Simulation summary

EuPdIn (Pnma) by r²SCAN -> 5s-projected electron count per In site in the occupied bands 1.1, DOS-weighted average of E − EF over occupied In 5s states -5.69 eV, 5p-projected electron count per In site in the occupied bands 2.0, DOS-weighted average of E − EF over occupied In 5p states -2.31 eV
Ba2NdBiO6 (C2/m) by r²SCAN -> 5p-projected electron count per Ba site in the occupied bands 5.9, barycentre of the filled part of the Ba 5p band referenced to the valence band edge Ev -10.55 eV, 5d-projected electron count per Nd site in the occupied bands 1.4, barycentre of the filled part of the Nd 5d band referenced to the valence band edge Ev -1.98 eV, 6s-projected electron count per Bi site in the occupied bands 1.0, barycentre of the filled part of the Bi 6s band referenced to the valence band edge Ev -7.95 eV
Y3RhPd2In2Sn (Amm2) by r²SCAN -> 5p-projected electron count per Sn site in the occupied bands 2.8, DOS-weighted average of E − EF over occupied Sn 5p states -2.81 eV
LiTlSnS2 (C2/m) by r2SCAN+rVV10 -> 6s-projected electron count per Tl site in the occupied bands 1.9, barycentre of the filled part of the Tl 6s band referenced to the valence band edge Ev -5.15 eV, 6p-projected electron count per Tl site in the occupied bands 1.0, 5s-projected electron count per Sn site in the occupied bands 1.6, barycentre of the filled part of the Sn 5s band referenced to the valence band edge Ev -6.42 eV, 5p-projected electron count per Sn site in the occupied bands 2.0
Mg11Mn2O13 (Immm) by r2SCAN+U -> 3d-projected electron count per Mn site in the occupied bands 5.2, barycentre of the filled part of the Mn 3d band referenced to the valence band edge Ev -2.60 eV, 2p-projected electron count per O site in the occupied bands 5.5, barycentre of the filled part of the O 2p band referenced to the valence band edge Ev -3.81 eV
Ba3In2Al3 (P63/mmc) by r²SCAN -> 3p-projected electron count per Al site in the occupied bands 2.5, DOS-weighted average of E − EF over occupied Al 3p states -2.36 eV
ScRhIn2 (I4/mmm) by r²SCAN -> 5p-projected electron count per In site in the occupied bands 2.1, DOS-weighted average of E − EF over occupied In 5p states -3.27 eV
CsCoRhF6 (Imma) by r2SCAN+U -> 5p-projected electron count per Cs site in the occupied bands 6.0, barycentre of the filled part of the Cs 5p band referenced to the valence band edge Ev -7.04 eV, 3d-projected electron count per Co site in the occupied bands 7.1, barycentre of the filled part of the Co 3d band referenced to the valence band edge Ev -2.26 eV, 4d-projected electron count per Rh site in the occupied bands 7.1, barycentre of the filled part of the Rh 4d band referenced to the valence band edge Ev -2.09 eV
Ti3Ni4As4 (Pm) by r²SCAN -> 4p-projected electron count per As site in the occupied bands 3.9, DOS-weighted average of E − EF over occupied As 4p states -4.55 eV
Sc5HfIn2 (Pbam) by r²SCAN -> 3d-projected electron count per Sc site in the occupied bands 1.8, DOS-weighted average of E − EF over occupied Sc 3d states -1.20 eV, 5d-projected electron count per Hf site in the occupied bands 3.0, DOS-weighted average of E − EF over occupied Hf 5d states -1.47 eV, 5s-projected electron count per In site in the occupied bands 1.2, DOS-weighted average of E − EF over occupied In 5s states -6.06 eV
Tutton salt Cs2Fe(SO4)2·6H2O by r2SCAN+U -> 3p-projected electron count per S site in the occupied bands 1.2, barycentre of the filled part of the S 3p band referenced to the valence band edge Ev -7.48 eV, 2p-projected electron count per O site in the occupied bands 5.0, barycentre of the filled part of the O 2p band referenced to the valence band edge Ev -4.90 eV
LaRhCuAl5 (Imm2) by r²SCAN -> 5d-projected electron count per La site in the occupied bands 2.2, DOS-weighted average of E − EF over occupied La 5d states -2.39 eV, 4f-projected electron count per La site in the occupied bands 0.2, DOS-weighted average of E − EF over occupied La 4f states -1.62 eV, 4d-projected electron count per Rh site in the occupied bands 8.5, DOS-weighted average of E − EF over occupied Rh 4d states -3.22 eV
Nb3Fe7CoAl (P3m1) by r²SCAN -> 3p-projected electron count per Al site in the occupied bands 2.6, DOS-weighted average of E − EF over occupied Al 3p states -3.62 eV
Na3La2US6 (C2/m) by r²SCAN -> 5d-projected electron count per La site in the occupied bands 1.7, 4f-projected electron count per La site in the occupied bands 0.2, barycentre of the filled part of the La 4f band referenced to the valence band edge Ev -2.98 eV, 6d-projected electron count per U site in the occupied bands 1.9, 5f-projected electron count per U site in the occupied bands 3.1, barycentre of the filled part of the U 5f band referenced to the valence band edge Ev -0.30 eV
Pb2O(OH)I (C2/m) by r2SCAN+rVV10 -> 6s-projected electron count per Pb site in the occupied bands 1.8, barycentre of the filled part of the Pb 6s band referenced to the valence band edge Ev -6.41 eV, 6p-projected electron count per Pb site in the occupied bands 1.1, barycentre of the filled part of the Pb 6p band referenced to the valence band edge Ev -3.07 eV, 2p-projected electron count per O site in the occupied bands 4.9, barycentre of the filled part of the O 2p band referenced to the valence band edge Ev -3.42 eV
K2TlUTe4 (P2/m) by r2SCAN+rVV10 -> 5f-projected electron count per U site in the occupied bands 2.9, DOS-weighted average of E − EF over occupied U 5f states -0.83 eV, 5s-projected electron count per Te site in the occupied bands 1.7, DOS-weighted average of E − EF over occupied Te 5s states -10.34 eV, 5p-projected electron count per Te site in the occupied bands 4.5, DOS-weighted average of E − EF over occupied Te 5p states -1.82 eV